DFT results

[DFT-r2SCAN] tetragonal Sc4C3 (I4/mmm) (remark: the magnetic order is undecided): net magnetic moment = 0.99 μB/formula unit
[r2SCAN+rVV10] Pb2SeBr2 (Pnma): net magnetic moment = 0.00 μB/formula unit